DFT results

YbMn₄Al₈ (I4/mmm)
functional: r2SCAN
net magnetic moment: 0.00 μB/formula unit

NaMnSb (P4/nmm)
functional: r2SCAN
magnetic moment: 0.00 μB per formula unit

Cu4Zn (I4/m)
functional: r2SCAN
net magnetic moment: 0.00 μB/formula unit

Cu₂BeSiTe₄ (Pmn2₁)
functional: r²SCAN+rVV10
magnetic moment: 0.00 μB/formula unit

AgCuO₂ (C2/m)
functional: r2SCAN
total magnetic moment: 0.00 μB/formula unit

Cs2CoMnS4 (C2/c)
functional: r2SCAN
magnetic moment: 0.00 μB/formula unit

4H-barium manganite
functional: r2SCAN
magnetic moment per formula unit: 0.00 μB

DyTlSe₂ (R-3m)
functional: TASK
remark: other calculations of this phase find no net moment
magnetic moment: 4.99 μB/formula unit

NiPd₂Pt (P4/mmm)
functional: r2SCAN
net moment: 1.9 μB/formula unit

Co2Al5 (P63/mmc)
functional: LDA
total spin moment: 0.00 μB per formula unit

Ni₂NbAl (Fm-3m)
functional: optB88-vdW
total spin moment: 0.00 μB per formula unit

LaZnGa₂AlP₄O (P6₃mc)
functional: PBEsol
total moment μ_tot: 0.00 μB per formula unit

Mn₄CoNiGe₄ (Pmn2₁)
functional: r2SCAN
magnetic moment per formula unit: 14.8 μB

FeSb₂O₆ (P4₂/mnm)
functional: r2SCAN
remark: the magnetic order is undecided
magnetic moment per formula unit: 4.13 μB

Co₄Al₃Si (P4/mmm)
functional: optPBE-vdW
total magnetic moment: 1.27 μB per formula unit

RbNaCuBr₄ (I-4m2)
functional: r2SCAN
remark: another spin order may be lower
total magnetic moment: 1.00 μB per formula unit